Computed values

Within r2SCAN+rVV10, Ga2I4KNa [P2/m] is found to have an energy separation ΔE to the next valence band of 0.28 eV.
Within r²SCAN, Ga7Ni2Y3 [Cmmm] is found to have a number of 4d electrons per yttrium atom in filled states of 2.1, a normalized first moment of the occupied Y 4d projected density of states about E_F of -2.39 eV, a number of 3d electrons per nickel atom in filled states of 8.8, a normalized first moment of the occupied Ni 3d projected density of states about E_F of -2.16 eV, a number of 4s electrons per gallium atom in filled states of 1.1 and a normalized first moment of the occupied Ga 4s projected density of states about E_F of -6.45 eV.